- PdCuGe (space group C2/m): r2SCAN average atomic basin volume of palladium from Bader analysis 17.2 Å³, average atomic basin volume of copper from Bader analysis 11.6 Å³, average atomic basin volume of germanium from Bader analysis 14.4 Å³
- Ba2FeInO5 (space group Imma): r2SCAN+U average atomic basin volume of barium from Bader analysis 23.6 Å³, average atomic basin volume of iron from Bader analysis 10.3 Å³, average atomic basin volume of indium from Bader analysis 11.5 Å³, average atomic basin volume of oxygen from Bader analysis 14.8 Å³
- CaPt₃P (space group P4/nmm): r2SCAN average atomic basin volume of calcium from Bader analysis 12.4 Å³, average atomic basin volume of platinum from Bader analysis 20.6 Å³, average atomic basin volume of phosphorus from Bader analysis 13.8 Å³
- GdZnIn (space group P63/mmc): r2SCAN average atomic basin volume of gadolinium from Bader analysis 19.8 Å³, average atomic basin volume of zinc from Bader analysis 20.9 Å³, average atomic basin volume of indium from Bader analysis 28.1 Å³